Within vdW-DF3-opt1, La<sub>4</sub>Y<sub>2</sub>SnSiC<sub>2</sub> [I4/mmm, tetragonal] (remark: doubtful: the cell and its end members may not have kept one structure) is found to have an excess enthalpy over a mechanical mixture of Fm-3m Y<sub>6</sub>SnSiC<sub>2</sub> and Fm-3m La<sub>6</sub>SnSiC<sub>2</sub> of 30.92 meV per atom.